{"formula": "magnesium iron fluoride (MgFeF₆)", "sg": "R-3, rhombohedral", "xc": "r²SCAN", "unit-cell volume (hexagonal axes) [Å³]": 283.7, "number of atoms in the cell": 24}
{"formula": "δ-tantalum mononitride", "xc": "GGA-PBEsol", "unit-cell volume [Å³]": 83.78, "number of atoms in the cell": 8}